Calculations on Pb_As in AsNb3Te3 in P63/m (sublattice concentration 1/6) with MGGAC yield a DOS near E_F (about ±0.4 eV) of 0.424 states/eV per atom. With HSE, we obtain for ordered Hf0.5Zr0.5As0.5P0.5 in R3m a DOS near E_F (about ±0.4 eV) of 0.134 states/eV per atom. With DFT-LDA, we obtain for BiP2Te3Y6 in P-1 a DOS near E_F (about ±0.4 eV) of 0.324 states/eV per atom. Calculations on RhScTi in P4/nmm with HISS yield a DOS near E_F (about ±0.4 eV) of 0.437 states/eV per atom. Experimentally, Co2MnSn (Fm-3m) has an ordered moment of 3.6 μB (L2_1, for Mn). With TM, we obtain for Co2MnSn in Fm-3m a DOS near E_F (about ±0.4 eV) of 0.403 states/eV per atom, an electron spin polarization in an energy window around E_F of 61.25 % and a largest local magnetic moment (spin contribution) of 3.159 μB. With HSE, we obtain for V_Sc⁰ (site 2 of 3) in BiInOSc4 in P21/m (supercell size: 28 atoms) a DOS near E_F (about ±0.4 eV) of 0.574 states/eV per atom. With GGA-PBEsol, we obtain for Ge3Pd2Sc2 in Cmcm a DOS near E_F (about ±0.4 eV) of 0.451 states/eV per atom, a Hill-averaged shear modulus G_H of 56.39 GPa, a modulus of elasticity (Hill average) of 146.9 GPa, a Poisson's ratio (Hill) of 0.302, a longitudinal acoustic velocity (polycrystalline average) of 5.267 km/s and a transverse acoustic velocity v_T in polycrystalline form of 2.803 km/s. Calculations on Ir3Co in Imm2 with r²SCAN yield a DOS near E_F (about ±0.4 eV) of 0.833 states/eV per atom, an electron spin polarization in an energy window around E_F of -20.38 % and a largest local magnetic moment (spin contribution) of 2.155 μB. With GGA-PBEsol, we obtain for Na_Zr (next to 4 Nb, 4 Zn and 6 Zr) in NbZn3Zr4 in P4/mmm (12.5% Na-doped) a DOS near E_F (about ±0.4 eV) of 0.870 states/eV per atom. Calculations on ordered Ba0.5Sr1.5Cd2Bi2S in Amm2 (1.5 GPa) with GGA-PBEsol (remark: doubtful) yield a DOS near E_F (about ±0.4 eV) of 0.330 states/eV per atom. With vdW-DF-cx, we obtain for KS8V5 in C2/m a DOS near E_F (about ±0.4 eV) of 0.605 states/eV per atom, an electron spin polarization in an energy window around E_F of 3.99 % and a largest local magnetic moment (spin contribution) of 0.425 μB. Calculations on Au_Zn in CLaZn in C2/m (sublattice concentration 1/8) with HSE yield a DOS near E_F (about ±0.4 eV) of 0.572 states/eV per atom. Calculations on Al4Au3GeLa2 in P-4m2 with r2SCAN+D3(BJ)+SOC yield a DOS near E_F (about ±0.4 eV) of 0.382 states/eV per atom. Calculations on a neutral Si interstitial in SrRh4Si3 in P4/mmm (32-atom cell) with HSE yield a DOS near E_F (about ±0.4 eV) of 0.272 states/eV per atom. With optB86b-vdW, we obtain for NbRh in P4/mmm a DOS near E_F (about ±0.4 eV) of 0.881 states/eV per atom. With SG4, we obtain for a neutral Se vacancy in Pd7AgSe2 in I4/mmm (30-atom cell) (remark: doubtful: the average over energy may be far from the value at the Fermi level itself, and can even change the other way) a DOS near E_F (about ±0.4 eV) of 0.668 states/eV per atom. With GGA-PBEsol, we obtain for V_Ti⁰ (site 2 of 5) in In3PtTi12 in P4/mmm (supercell size: 32 atoms) a DOS near E_F (about ±0.4 eV) of 1.324 states/eV per atom. Calculations on Sb_Se (site 2 of 3) in Nb2PdSe6 in C2/m (sublattice concentration 1/30) with HSE06+D3(BJ) yield a DOS near E_F (about ±0.4 eV) of 0.178 states/eV per atom. With r2SCAN+SOC, we obtain for InTa5 in C2/m a DOS near E_F (about ±0.4 eV) of 0.821 states/eV per atom. Calculations on NSr3Zn in R-3m with HSE yield a DOS near E_F (about ±0.4 eV) of 0.571 states/eV per atom. Calculations on Al9Cu2 in P21/c with rSCAN yield a DOS near E_F (about ±0.4 eV) of 0.316 states/eV per atom. With HSE, we obtain for Pd substituting for Cu in Zr4CuAs in P4/mcc (1 in 4) a DOS near E_F (about ±0.4 eV) of 0.655 states/eV per atom. Calculations on Mn7Pd9 in I4/mmm (9 GPa) with GGA-PBEsol (remark: not the ground state) yield a DOS near E_F (about ±0.4 eV) of 0.535 states/eV per atom, an electron spin polarization in an energy window around E_F of -15.14 % and a largest local magnetic moment (spin contribution) of 3.819 μB. Calculations on Pb_In (9-fold site) in AgIn5 in I4/mcm (sublattice concentration 1/20) with GAM yield a DOS near E_F (about ±0.4 eV) of 0.417 states/eV per atom.